First-principles data

formula; space group; system; functional; remark; result
Zn4TeSe3; R3m; interstitial Te, in the growth that favours it most; r²SCAN+rVV10 with HSE06 band edges; further charges may be stable; formation energy with Fermi level in mid gap 3.05 eV
Y5Mg4Ga; P4/mmm; -; DFT-r2SCAN; -; energy of formation -0.23 eV per atom
InAl3As4; P-43m; (110) surface, ending in As over 2 Al and, on the other side, ending in InAlAs2 over As; DFT-r2SCAN; -; "mean surface energy 0.76 J/m²; empty surface states below conduction bottom 0.50 eV; mean tensile surface stress averaged over directions 0.6 N/m"
LaSc2Ga3; P4/mmm; -; PET-OMAD-S (machine-learned potential); -; lowest optical phonon at the zone centre (negative if imaginary) 79.76 cm⁻¹
Y6GaSi2; Immm; -; DFT-r2SCAN; -; "elastic constant (C44) 47.4 GPa; elastic constant (C55) 45.0 GPa; elastic constant (C66) 45.4 GPa"
Ag3Sb4S8; C2/m; -; DFT-r2SCAN; -; "nearest neighbours (Ag–S) 2.67 Å; nearest neighbours (Sb–S) 2.69 Å"
NaLiCuH3; P21/m; -; DFT-r2SCAN; -; distance to the next valence band 0.17 eV
TaCo2Rh; P4/mmm; -; DFT-r2SCAN; metallic, and in good metals electrons carry most of the heat; "bulk over shear modulus 2.14; longitudinal sound speed 5.34 km/s; transverse sound speed 2.86 km/s; mean sound speed 3.20 km/s; Debye temperature 405 K; minimum lattice thermal conductivity 1.1 W/(m K)"